First-principles data

## ordered BeSiAs1.5P0.5 in No. 5
diffusion Monte Carlo on cohesion (with LDA's fixed nodes, against r2SCAN) results
ΔE_coh (DMC − DFT): -0.10 eV atom⁻¹

## rock-salt strontium selenide in No. 225
diffusion Monte Carlo on cohesion (with LDA's fixed nodes, against r2SCAN) results
ΔE_coh (DMC − DFT): -0.01 eV atom⁻¹